DFT results

wurtzite BeS in P63mc; DFT (r2SCAN); softest optical mode frequency at q = 0 (negative if unstable) 165.8 cm-1
Al1 Cr2 Na3 Se6 in C2/m, no. 12; r²SCAN shifted to the HSE06 gap; computed optical absorption onset relative to E_g 0.31 eV; direct absorption edge (α = 10 μm⁻¹) 2.45 eV; direct absorption coefficient at 589 nm 1.2 per μm; ideal solar cell efficiency η (thickness L = 0.5 μm, direct absorption) 17.1 %
Ce2 Na3 S6 Sc1 in C2/m, no. 12; DFT (r2SCAN); zz component of the Sc electric-field-gradient tensor in its principal axis system -0.36 ×10²¹ V/m²; EFG asymmetry parameter η at the Sc site 0.23; Sc NQCC (absolute value) 1.91 MHz; highest Sc NQR frequency 0.406 MHz
Pd4CuIn5 in P3m1, -1% biaxial strain in the (0001) plane; mBEEF; average DOS within approximately ±0.2 eV of the Fermi level 0.414 states/eV per atom
Au4ZnGe in Fddd; DFT (r2SCAN); average DOS within approximately ±0.4 eV of the Fermi level 0.343 states/eV per atom
antiperovskite Sc3InN in Pm-3m, -3% uniaxial strain along [111]; DFT-PBEsol; softest optical mode frequency at q = 0 (negative if unstable) 151.8 cm-1
In1 O19 Ta7 in P-6c2, no. 188; DD-r²SCANH with spin-orbit coupling; difference between the lowest direct and fundamental band gaps (E_dir − E_g) in DD-r2SCANH 0.00 eV
Sc5Si3/Si (111); DFT (r2SCAN); interfacial energy σ 0.64 J m⁻²
Ir7 Ni1 in Fm-3m, no. 225; BEEF-vdW; elastic stiffness constant C44 226.5 GPa; max. atomic spin moment m_s 0.957 μB; Hill-averaged Poisson ratio 0.245; longitudinal wave speed c_L in a polycrystal 5.229 km s⁻¹; polycrystalline shear wave velocity 3.040 km s⁻¹; Debye temperature Θ_D from the average sound velocity 413.4 K
Bi3AsTe3S3 in R3m; r²SCAN+rVV10 shifted to the HSE06 gap; ordinary index n_o at 589 nm (E ⊥ c) 6.78; real part of the refractive index for E ∥ c at 589 nm 5.22
La5 O12 Y3 in I212121, no. 24; DFT (r2SCAN); average energy of the polar longitudinal-optic modes 67 meV
S3 Se1 Ta1 W1 in Cm, no. 8; HSEsol; average DOS within approximately ±0.2 eV of the Fermi level 0.334 states/eV per atom
Ag1 Cr1 O4 Pd1 in Imma, no. 74; r²SCAN+U; magnetic moment per atom 0.0 Bohr magnetons per atom
Nb1 Sb1 Sn1 in Fddd, no. 70; DFT (r2SCAN); Fermi-level DOS projected onto Nb 4d orbitals (per eV per Nb atom) 0.70; Fermi-level DOS projected onto Sn 5s orbitals (per eV per Sn atom) 0.018; Fermi-level DOS projected onto Sn 5p orbitals (per eV per Sn atom) 0.23; Fermi-level DOS projected onto Sb 5s orbitals (per eV per Sb atom) 0.022; Fermi-level DOS projected onto Sb 5p orbitals (per eV per Sb atom) 0.11
Bi1 In2 O8 W1 in Cmmm, no. 65; DFT (r2SCAN); reflectivity (450 nm) 19 %; reflectivity (550 nm) 16 %; reflectivity (633 nm) 15 %; reflectivity (650 nm) 14 %
Sr3Au2Al4 in C2/m; DFT (r2SCAN); CIE L* 83; colour parameter a* -3; CIELAB b* 26; C* value in CIELAB color space 26